DFT results

hexagonal VSi2; DFT-PBEsol; volume of the unit cell: 111.9 Å³; number of atoms in the cell: 9
Al2AuAgSe4 [No. 82]; DFT-PBEsol; cell volume (Z = 2): 382.8 Å³
Gd4O3N2 [Cm]; DFT-PBE; cell volume V: 298.1 Å³; number of atoms in the cell: 18
P2Te [P21/m]; rev-vdW-DF2; cell volume (Z = 2): 142.7 Å³
PdK2Se2 [No. 36]; DFT-PBEsol; unit cell volume: 545.1 Å³; number of formula units Z: 4
ordered InTa0.5Nb0.5O4 [No. 3]; LAK; unit cell volume: 149.9 Å³; number of atoms in the cell: 12; volume per atom: 12.49 Å³
Mg2ZnN2 [I4/mmm]; DFT-r2SCAN; unit cell volume (Z = 2): 118.7 Å³
InVC2 [P63mc]; DFT-PBE; cell volume V: 113.6 Å³; number of formula units Z: 2